Computed values

Co3Ni3Ir in P63/m | r2SCAN meta-GGA | formation energy relative to the convex hull: 30 meV atom⁻¹ | cohesion energy: 5.03 eV/atom | density of states at the Fermi energy: 0.87 per eV per atom | band value of the electronic specific heat coefficient: 14.35 mJ/(mol K²) | theoretical density: 11.44 g/cc | ΔEf with SOC: 0.007 eV/atom
RhIrGa2 in No. 225 | r2SCAN meta-GGA | formation energy relative to the convex hull: 0.0 meV atom⁻¹ | cohesion energy: 5.15 eV/atom | density of states at the Fermi energy: 0.39 per eV per atom | band value of the electronic specific heat coefficient: 3.72 mJ/(mol K²) | theoretical density: 13.16 g/cc | ΔEf with SOC: -0.571 eV/atom
La2Y6Mg in No. 58 | r2SCAN meta-GGA | formation energy relative to the convex hull: 94 meV atom⁻¹ | cohesion energy: 3.75 eV/atom | density of states at the Fermi energy: 1.03 per eV per atom | band value of the electronic specific heat coefficient: 21.96 mJ/(mol K²) | theoretical density: 4.68 g/cc
La8IrIn3 in No. 186 | r2SCAN meta-GGA | formation energy relative to the convex hull: 0.0 meV atom⁻¹ | cohesion energy: 4.39 eV/atom | density of states at the Fermi energy: 0.38 per eV per atom | band value of the electronic specific heat coefficient: 10.7 mJ/(mol K²) | theoretical density: 7.11 g/cc | ΔEf with SOC: -0.574 eV/atom
AgCu2SiS4 in I-42m | r2SCAN meta-GGA | formation energy relative to the convex hull: 7 meV atom⁻¹ | cohesion energy: 3.87 eV/atom | density of states at the Fermi energy: 0.74 per eV per atom | band value of the electronic specific heat coefficient: 14.00 mJ/(mol K²) | theoretical density: 4.35 g/cc
Rh4PtIn5 in No. 123 | r2SCAN meta-GGA | formation energy relative to the convex hull: 32 meV atom⁻¹ | cohesion energy: 4.45 eV/atom | density of states at the Fermi energy: 0.36 per eV per atom | band value of the electronic specific heat coefficient: 8.5 mJ/(mol K²) | theoretical density: 11.74 g/cc | ΔEf with SOC: -0.496 eV/atom
Sc2MgZrC in P4/mmm | r2SCAN meta-GGA | formation energy relative to the convex hull: 43 meV atom⁻¹ | cohesion energy: 5.01 eV/atom | density of states at the Fermi energy: 0.63 per eV per atom | band value of the electronic specific heat coefficient: 7.40 mJ/(mol K²) | theoretical density: 3.71 g/cc
Ir4Zn3Si in I4/mmm | r2SCAN meta-GGA | formation energy relative to the convex hull: 4 meV atom⁻¹ | cohesion energy: 5.10 eV/atom | density of states at the Fermi energy: 0.23 per eV per atom | band value of the electronic specific heat coefficient: 4.32 mJ/(mol K²) | theoretical density: 15.53 g/cc | ΔEf with SOC: -0.375 eV/atom
MgAu5 in No. 12 | r2SCAN meta-GGA | formation energy relative to the convex hull: 11 meV atom⁻¹ | cohesion energy: 3.41 eV/atom | density of states at the Fermi energy: 0.28 per eV per atom | band value of the electronic specific heat coefficient: 4.02 mJ/(mol K²) | theoretical density: 16.07 g/cc | ΔEf with SOC: -0.272 eV/atom
Y3Bi2Se in Immm | r2SCAN+rVV10 | formation energy relative to the convex hull: 19 meV atom⁻¹ | cohesion energy: 4.89 eV/atom | density of states at the Fermi energy: 0.33 per eV per atom | band value of the electronic specific heat coefficient: 4.62 mJ/(mol K²) | theoretical density: 7.38 g/cc | ΔEf with SOC: -1.406 eV/atom
Sc12Co6Pd in No. 204 | r2SCAN meta-GGA | formation energy relative to the convex hull: 86 meV atom⁻¹ | cohesion energy: 4.46 eV/atom | density of states at the Fermi energy: 0.77 per eV per atom | band value of the electronic specific heat coefficient: 34.8 mJ/(mol K²) | theoretical density: 4.70 g/cc
YAgIn6 in No. 65 | r2SCAN meta-GGA | formation energy relative to the convex hull: 89 meV atom⁻¹ | cohesion energy: 2.87 eV/atom | density of states at the Fermi energy: 0.49 per eV per atom | band value of the electronic specific heat coefficient: 9.28 mJ/(mol K²) | theoretical density: 7.47 g/cc
Ba4CuZn2Si20 in No. 40 | r2SCAN meta-GGA | formation energy relative to the convex hull: 0.0 meV atom⁻¹ | cohesion energy: 4.28 eV/atom | density of states at the Fermi energy: 0.18 per eV per atom | band value of the electronic specific heat coefficient: 11.6 mJ/(mol K²) | theoretical density: 3.86 g/cc
HfTi2P in Cmcm | r2SCAN meta-GGA | formation energy relative to the convex hull: 0.0 meV atom⁻¹ | cohesion energy: 5.72 eV/atom | density of states at the Fermi energy: 0.71 per eV per atom | band value of the electronic specific heat coefficient: 6.72 mJ/(mol K²) | theoretical density: 7.66 g/cc | ΔEf with SOC: -0.942 eV/atom
LaRuAl4 in No. 51 | r2SCAN meta-GGA | formation energy relative to the convex hull: 37 meV atom⁻¹ | cohesion energy: 4.72 eV/atom | density of states at the Fermi energy: 0.40 per eV per atom | band value of the electronic specific heat coefficient: 5.58 mJ/(mol K²) | theoretical density: 5.00 g/cc
CuPS3 in No. 12 | r2SCAN+rVV10 | formation energy relative to the convex hull: 58 meV atom⁻¹ | cohesion energy: 3.63 eV/atom | density of states at the Fermi energy: 0.34 per eV per atom | band value of the electronic specific heat coefficient: 4.05 mJ/(mol K²) | theoretical density: 3.35 g/cc
Hf2NbZn in No. 123 | r2SCAN meta-GGA | formation energy relative to the convex hull: 70 meV atom⁻¹ | cohesion energy: 5.24 eV/atom | density of states at the Fermi energy: 1.06 per eV per atom | band value of the electronic specific heat coefficient: 9.96 mJ/(mol K²) | theoretical density: 11.29 g/cc | ΔEf with SOC: -0.085 eV/atom
ErFe4Ge2 in No. 58 | r2SCAN meta-GGA | formation energy relative to the convex hull: 34 meV atom⁻¹ | density of states at the Fermi energy: 0.45 per eV per atom | band value of the electronic specific heat coefficient: 7.35 mJ/(mol K²) | theoretical density: 8.57 g/cc | net moment of the non-4f electrons: 9.71 μB per formula unit
Hf2CoP2 in No. 194 | r2SCAN meta-GGA | formation energy relative to the convex hull: 61 meV atom⁻¹ | cohesion energy: 6.02 eV/atom | density of states at the Fermi energy: 0.26 per eV per atom | band value of the electronic specific heat coefficient: 3.05 mJ/(mol K²) | theoretical density: 10.28 g/cc | ΔEf with SOC: -1.169 eV/atom
Ca2UHfN4 in No. 10 | r2SCAN meta-GGA | formation energy relative to the convex hull: 31 meV atom⁻¹ | cohesion energy: 6.06 eV/atom | density of states at the Fermi energy: 0.27 per eV per atom | band value of the electronic specific heat coefficient: 5.04 mJ/(mol K²) | theoretical density: 8.19 g/cc | ΔEf with SOC: -1.680 eV/atom
Ba3Mg2Au4Zn2 in No. 164 | r2SCAN meta-GGA | formation energy relative to the convex hull: 49 meV atom⁻¹ | cohesion energy: 2.95 eV/atom | density of states at the Fermi energy: 0.59 per eV per atom | band value of the electronic specific heat coefficient: 15.3 mJ/(mol K²) | theoretical density: 7.43 g/cc | ΔEf with SOC: -0.577 eV/atom
SrInSi in No. 194 | r2SCAN meta-GGA | formation energy relative to the convex hull: 76 meV atom⁻¹ | cohesion energy: 3.40 eV/atom | density of states at the Fermi energy: 0.31 per eV per atom | band value of the electronic specific heat coefficient: 2.22 mJ/(mol K²) | theoretical density: 4.63 g/cc
Sc2CoZn in Cmcm | r2SCAN meta-GGA | formation energy relative to the convex hull: 35 meV atom⁻¹ | cohesion energy: 3.91 eV/atom | density of states at the Fermi energy: 0.49 per eV per atom | band value of the electronic specific heat coefficient: 4.60 mJ/(mol K²) | theoretical density: 5.18 g/cc
Sc4AsTe3 in I4/mmm | r2SCAN meta-GGA | formation energy relative to the convex hull: 87 meV atom⁻¹ | cohesion energy: 4.58 eV/atom | density of states at the Fermi energy: 0.49 per eV per atom | band value of the electronic specific heat coefficient: 9.20 mJ/(mol K²) | theoretical density: 5.42 g/cc | ΔEf with SOC: -1.350 eV/atom
Sc5Mg2Pd2Ag in No. 127 | r2SCAN meta-GGA | formation energy relative to the convex hull: 43 meV atom⁻¹ | cohesion energy: 3.88 eV/atom | density of states at the Fermi energy: 0.62 per eV per atom | band value of the electronic specific heat coefficient: 14.5 mJ/(mol K²) | theoretical density: 4.56 g/cc
SrCa3Pt8 in No. 160 | r2SCAN meta-GGA | formation energy relative to the convex hull: 4 meV atom⁻¹ | cohesion energy: 5.46 eV/atom | density of states at the Fermi energy: 0.65 per eV per atom | band value of the electronic specific heat coefficient: 18.4 mJ/(mol K²) | theoretical density: 12.89 g/cc | ΔEf with SOC: -0.975 eV/atom
TbCo6Ge6 in No. 191 | r2SCAN meta-GGA | formation energy relative to the convex hull: 85 meV atom⁻¹ | density of states at the Fermi energy: 0.23 per eV per atom | band value of the electronic specific heat coefficient: 7.2 mJ/(mol K²) | theoretical density: 9.07 g/cc | net moment of the non-4f electrons: 0.00 μB per formula unit
Tl3PaSb3S8 in No. 166 | r2SCAN+rVV10 | formation energy relative to the convex hull: 64 meV atom⁻¹ | cohesion energy: 3.79 eV/atom | density of states at the Fermi energy: 0.07 per eV per atom | band value of the electronic specific heat coefficient: 2.6 mJ/(mol K²) | theoretical density: 5.94 g/cc | ΔEf with SOC: -0.631 eV/atom
Sc6Rh7Ga16 in Fm-3m | r2SCAN meta-GGA | formation energy relative to the convex hull: 57 meV atom⁻¹ | cohesion energy: 4.44 eV/atom | density of states at the Fermi energy: 0.54 per eV per atom | band value of the electronic specific heat coefficient: 36.8 mJ/(mol K²) | theoretical density: 7.48 g/cc
YPd6Zn6 in No. 71 | r2SCAN meta-GGA | formation energy relative to the convex hull: 58 meV atom⁻¹ | cohesion energy: 3.48 eV/atom | density of states at the Fermi energy: 0.38 per eV per atom | band value of the electronic specific heat coefficient: 11.7 mJ/(mol K²) | theoretical density: 9.44 g/cc
Y2PtAl3 in No. 194 | r2SCAN meta-GGA | formation energy relative to the convex hull: 47 meV atom⁻¹ | cohesion energy: 4.98 eV/atom | density of states at the Fermi energy: 0.75 per eV per atom | band value of the electronic specific heat coefficient: 10.56 mJ/(mol K²) | theoretical density: 6.51 g/cc | ΔEf with SOC: -0.862 eV/atom
ZrTi2NiPd3As4 in Pm | r2SCAN meta-GGA | formation energy relative to the convex hull: 31 meV atom⁻¹ | cohesion energy: 4.74 eV/atom | density of states at the Fermi energy: 0.17 per eV per atom | band value of the electronic specific heat coefficient: 4.5 mJ/(mol K²) | theoretical density: 7.87 g/cc